DFT results

At the DFT (r2SCAN) level, AgNbTeO6 (space group P-31c) shows a strongest infrared line of 433 cm-1, a strongest infrared line's intensity of 2930 km/mol, a total infrared intensity of 8141 km/mol and a highest polar longitudinal frequency of 698 cm-1.